Simulation summary

When La₂Pt₃Al₅ [Ibam] is calculated with r2SCAN, the mean interband ε2 from 800 to 2500 nm is 40.
We ran r2SCAN on BaIr4Sn6 [I-42m] and found that its mean interband ε2 from 800 to 2500 nm is 8.3.
We ran r2SCAN on Mo2Ru5GaB2 [P4/mbm] and found that its mean interband ε2 from 800 to 2500 nm is 36.
When SrAu9Bi2 [R-3m] is calculated with r2SCAN, the mean interband ε2 from 800 to 2500 nm is 41.
When YIn2 [Imma] is calculated with r2SCAN, the mean interband ε2 from 800 to 2500 nm is 30.
When YTi₂Rh₄Al [R3̄m] is calculated with r2SCAN, the mean interband ε2 from 800 to 2500 nm is 32.
We ran r2SCAN on Y₃NiPt₂Pb₃ [P6̄2m] and found that its mean interband ε2 from 800 to 2500 nm is 31.
When Cu₂GeTe₂Se [Imm2] is calculated with r2SCAN+rVV10, the mean interband ε2 from 800 to 2500 nm is 13.